Calculations on Ru4OsGa5Al5 (I4) with r²SCAN yield an energy above competing phases of 41 meV/atom and a states at Fermi level of 0.04 per eV per atom.
With r2SCAN+rVV10, we obtain for GaZnSi₂P₄ (C2) an energy above competing phases of 30 meV/atom and a cohesive energy of 3.91 eV/atom.
With r²SCAN, we obtain for BiCrVTi₅ (Pmm2) (remark: with spin-orbit coupling) an energy above competing phases of 121 meV/atom.
With r2SCAN+rVV10, we obtain for Ba₂₀OTe₁₉ (P-1) an energy above competing phases of 41 meV/atom.
With r²SCAN, we obtain for YMnSiO5 (C2/c) an energy above competing phases of 19 meV/atom.
Calculations on Ge₅P₁₂Se₅ (Pm) with r2SCAN+rVV10 yield an energy above competing phases of 38 meV/atom.
Calculations on BiHg₂Ba (Fm-3m) with r²SCAN (remark: with spin-orbit coupling) yield an energy above competing phases of 44 meV/atom.
Calculations on IrNiCl₅ (P-3) with r2SCAN+U+rVV10 yield an energy above competing phases of 1 meV/atom.
With r²SCAN, we obtain for Cd₄NiTi₄ (I4/mmm) an energy above competing phases of 144 meV/atom, a cohesive energy of 3.07 eV/atom and a states at Fermi level of 0.62 per eV per atom.